DFT results

SnGa8Ag6 (R-3) by DFT-r2SCAN -> real permittivity ε′ at 633 nm -30, absorptive part ε2 of the complex permittivity for 633 nm light 23
TaCuAl (Amm2) by DFT-r2SCAN -> real permittivity ε′ at 633 nm -3.4, absorptive part ε2 of the complex permittivity for 633 nm light 21
In2Rh3Sb (Cmcm) by DFT-r2SCAN -> real permittivity ε′ at 633 nm -5.9, absorptive part ε2 of the complex permittivity for 633 nm light 17
Al2Cu4Pd (I4/mmm) by DFT-r2SCAN -> real permittivity ε′ at 633 nm -13, absorptive part ε2 of the complex permittivity for 633 nm light 6.9
Ta3AsSe3 (P63/m) by DFT-r2SCAN -> real permittivity ε′ at 633 nm 6.9, absorptive part ε2 of the complex permittivity for 633 nm light 14
AlGa2Zn5 (Pbam) by DFT-r2SCAN -> real permittivity ε′ at 633 nm -30, absorptive part ε2 of the complex permittivity for 633 nm light 30
ZnCuCa2 (P4/mmm) by DFT-r2SCAN -> real permittivity ε′ at 633 nm -5.8, absorptive part ε2 of the complex permittivity for 633 nm light 5.2
GaNiLaN (P4/nmm) by DFT-r2SCAN -> real permittivity ε′ at 633 nm 5.3, absorptive part ε2 of the complex permittivity for 633 nm light 7.8
RuCr4W (F-43m) by DFT-r2SCAN -> real permittivity ε′ at 633 nm -11, absorptive part ε2 of the complex permittivity for 633 nm light 43
AlAgLaCa (F-43m) by DFT-r2SCAN -> real permittivity ε′ at 633 nm -0.65, absorptive part ε2 of the complex permittivity for 633 nm light 20
Ga6Ir7Hf4 (Im-3m) by DFT-r2SCAN -> real permittivity ε′ at 633 nm 29, absorptive part ε2 of the complex permittivity for 633 nm light 20
Ag2SmGe2 (I4/mmm) by DFT-r2SCAN -> real permittivity ε′ at 633 nm -0.96, absorptive part ε2 of the complex permittivity for 633 nm light 14
La8As3NSe4 (R-3m) by r²SCAN+rVV10 -> real permittivity ε′ at 633 nm 5.0, absorptive part ε2 of the complex permittivity for 633 nm light 1.2
ZnIr5Nb4 (P4/mmm) by DFT-r2SCAN -> real permittivity ε′ at 633 nm 13, absorptive part ε2 of the complex permittivity for 633 nm light 24
GaMoNbC (P63mc) by DFT-r2SCAN -> real permittivity ε′ at 633 nm 5.1, absorptive part ε2 of the complex permittivity for 633 nm light 14
SrPd8P2 (C2/m) by DFT-r2SCAN -> real permittivity ε′ at 633 nm -4.1, absorptive part ε2 of the complex permittivity for 633 nm light 19
CuNi3 (I4/mmm) by DFT-r2SCAN -> real permittivity ε′ at 633 nm -14, absorptive part ε2 of the complex permittivity for 633 nm light 18
Ni2HoGe2 (I4/mmm) by DFT-r2SCAN -> absorptive part ε2 of the complex permittivity for 633 nm light 9.7
ZrCu2Al2 (I4/mmm) by DFT-r2SCAN -> real permittivity ε′ at 633 nm 0.36, absorptive part ε2 of the complex permittivity for 633 nm light 22
InPt2Mg2 (Immm) by DFT-r2SCAN -> real permittivity ε′ at 633 nm -2.3, absorptive part ε2 of the complex permittivity for 633 nm light 5.0
YPtCuGe2 (I-4m2) by DFT-r2SCAN -> real permittivity ε′ at 633 nm -0.53, absorptive part ε2 of the complex permittivity for 633 nm light 16
V4Ru5In (P4/mmm) by DFT-r2SCAN -> real permittivity ε′ at 633 nm 8.7, absorptive part ε2 of the complex permittivity for 633 nm light 37
CoV2Ti2 (I4/mmm) by DFT-r2SCAN -> real permittivity ε′ at 633 nm -0.98, absorptive part ε2 of the complex permittivity for 633 nm light 28
Zr8C3ON3 (R-3m) by DFT-r2SCAN -> real permittivity ε′ at 633 nm -6.9, absorptive part ε2 of the complex permittivity for 633 nm light 14
Au2Mg3Y (Pmc21) by DFT-r2SCAN -> real permittivity ε′ at 633 nm -12, absorptive part ε2 of the complex permittivity for 633 nm light 18
Pd2TiZr3 (P4mm) by DFT-r2SCAN -> real permittivity ε′ at 633 nm -7.8, absorptive part ε2 of the complex permittivity for 633 nm light 30
LaCu2Zn3 (P6/mmm) by DFT-r2SCAN -> real permittivity ε′ at 633 nm -7.1, absorptive part ε2 of the complex permittivity for 633 nm light 13
InPdIrY (F-43m) by DFT-r2SCAN -> real permittivity ε′ at 633 nm -4.0, absorptive part ε2 of the complex permittivity for 633 nm light 9.6
Ba3BiTe2O9 (P-3m1) by DFT-r2SCAN -> real permittivity ε′ at 633 nm 3.6, absorptive part ε2 of the complex permittivity for 633 nm light 2.3
SnPt8 (I4/mmm) by DFT-r2SCAN -> real permittivity ε′ at 633 nm -11, absorptive part ε2 of the complex permittivity for 633 nm light 22
Co3Ir (Pmmn) by DFT-r2SCAN -> real permittivity ε′ at 633 nm -2.8, absorptive part ε2 of the complex permittivity for 633 nm light 40
MgZn2Ga (Cmcm) by DFT-r2SCAN -> real permittivity ε′ at 633 nm -8.2, absorptive part ε2 of the complex permittivity for 633 nm light 50